1. RbGeI2Br [Cm, #8]: r2SCAN+rVV10 size of the Ge NMR quadrupolar coupling CQ 9.74 MHz, maximum germanium nuclear quadrupole resonance (NQR) frequency 1.62 MHz, EFG Vzz (I) 43.5 ×10²¹ V/m², asymmetry parameter η of the I EFG tensor 0.02, size of the I NMR quadrupolar coupling CQ 724 MHz, maximum iodine nuclear quadrupole resonance (NQR) frequency 217 MHz
2. ordered Ba0.5Ca0.5AuIn [P-3m1, #164]: DFT-r2SCAN size of the Ca NMR quadrupolar coupling CQ 1.11 MHz, maximum calcium nuclear quadrupole resonance (NQR) frequency 0.237 MHz, EFG Vzz (In) 16.4 ×10²¹ V/m², asymmetry parameter η of the In EFG tensor 0.00, size of the In NMR quadrupolar coupling CQ 307 MHz, maximum indium nuclear quadrupole resonance (NQR) frequency 51.2 MHz
3. AcCO [C2/m, #12]: DFT-r2SCAN size of the O NMR quadrupolar coupling CQ 0.374 MHz, maximum oxygen nuclear quadrupole resonance (NQR) frequency 0.110 MHz
4. SrLa2Zn2Ga2 [R-3m, #166]: DFT-r2SCAN size of the La NMR quadrupolar coupling CQ 12.6 MHz, maximum lanthanum nuclear quadrupole resonance (NQR) frequency 2.71 MHz, EFG Vzz (Zn) 5.98 ×10²¹ V/m², asymmetry parameter η of the Zn EFG tensor 0.00, size of the Zn NMR quadrupolar coupling CQ 17.7 MHz, maximum zinc nuclear quadrupole resonance (NQR) frequency 5.30 MHz
5. C10H14MnN8O2 [P-1, #2]: r2SCAN+rVV10 size of the O NMR quadrupolar coupling CQ 7.45 MHz, maximum oxygen nuclear quadrupole resonance (NQR) frequency 2.08 MHz
6. Sc3Zr3CuTe2 [P-62m, #189]: DFT-r2SCAN size of the Zr NMR quadrupolar coupling CQ 24.9 MHz, maximum zirconium nuclear quadrupole resonance (NQR) frequency 6.93 MHz, EFG Vzz (Cu) 6.51 ×10²¹ V/m², asymmetry parameter η of the Cu EFG tensor 0.00, size of the Cu NMR quadrupolar coupling CQ 34.7 MHz, maximum copper nuclear quadrupole resonance (NQR) frequency 17.3 MHz
7. Sc3MgGa [Cmcm, #63]: DFT-r2SCAN size of the Ga NMR quadrupolar coupling CQ 1.96 MHz, maximum gallium nuclear quadrupole resonance (NQR) frequency 0.987 MHz
8. EuGa2O(BO3)2 [C2, #5]: DFT-r2SCAN size of the Ga NMR quadrupolar coupling CQ 34.8 MHz, maximum gallium nuclear quadrupole resonance (NQR) frequency 17.6 MHz, EFG Vzz (B) 2.66 ×10²¹ V/m², asymmetry parameter η of the B EFG tensor 0.03, size of the B NMR quadrupolar coupling CQ 2.61 MHz, maximum boron nuclear quadrupole resonance (NQR) frequency 1.31 MHz